Task: estimate the r²SCAN result for YSbOI (R3m).
Answer: unit cell volume (hexagonal axes, 24 atoms) 677.0 Å³

Q: What does r²SCAN give for CaLuAlO₄ (#129)?
A: The unit cell volume is 154.6 Å³, the number of atoms in the cell is 14 and the volume per atom is 11.04 Å³.

Task: estimate the PBE result for PbThCl₆ (#148).
Answer: unit cell volume (hexagonal axes) 837.1 Å³ and number of formula units Z 3

Q: What does HSE06 give for CsNaGeF₆ (#149)?
A: The unit cell volume (Z = 1) is 174.1 Å³.

Q: What does r²SCAN give for Zr₂InH (#140)?
A: The unit cell volume (16 atoms) is 282.7 Å³.

Q: What does optPBE-vdW give for LaPdGeC (#129)?
A: The unit cell volume is 150.5 Å³, the number of atoms in the cell is 8 and the volume per atom is 18.82 Å³.

Task: estimate the PET-OMAD-S (machine-learned potential) result for Ge₃SSeTe (#8).
Answer: unit cell volume (12 atoms) 277.5 Å³ and volume per atom 23.13 Å³

Q: What does r²SCAN give for CsRb₃Cd₄O₂Te₄ (#1)?
A: The unit cell volume is 446.2 Å³ and the number of atoms in the cell is 14.

Task: estimate the MACE-MPA-0 (machine-learned potential) result for Mg (#63).
Answer: unit cell volume 91.02 Å³ and number of atoms in the cell 4

Q: What does PBEsol give for Ca₂Pd₂Bi (#15)?
A: The unit cell volume (Z = 4) is 455.6 Å³ and the volume per atom is 22.78 Å³.

Q: What does HSE06+D3(BJ) give for Zr₃S₅Te (#156)?
A: The unit cell volume (Z = 1) is 202.1 Å³ and the volume per atom is 22.45 Å³.

Q: What does PBEsol give for BeZn₃Se₂Te₂ (#25)?
A: The unit cell volume is 189.0 Å³ and the number of atoms in the cell is 8.

Q: What does r²SCAN+D3(BJ) give for Hf₂SSe₃ (#42)?
A: The unit cell volume is 470.9 Å³ and the number of atoms in the cell is 24.

Q: What does rev-vdW-DF2 give for ThS (#225)?
A: The unit cell volume is 185.0 Å³ and the number of formula units Z is 4.

Q: What does rev-vdW-DF2 give for La₁₂Cu₅AlSi₃S₂₈ (#143)?
A: The unit cell volume is 1074 Å³ and the number of formula units Z is 1.

Q: What does r²SCAN+rVV10 give for BiB₃S₄Cl (#2)?
A: The unit cell volume (Z = 4) is 664.2 Å³ and the volume per atom is 18.45 Å³.